According to r2SCAN meta-GGA, HoZn3 (Pnma) has a superconducting Tc at mu* = 0.10 in the absence of 4f moments of 0.64 K and a superconducting Tc at mu* = 0.16 in the absence of 4f moments of 0.10 K.